First-principles data

compound, symmetry, theory, reflectivity (450 nm) [%], reflectivity (550 nm) [%], reflectivity (633 nm) [%], reflectivity (650 nm) [%]
tetragonal Ru3NbTi2, No. 123, r2SCAN, 63, 58, 56, 56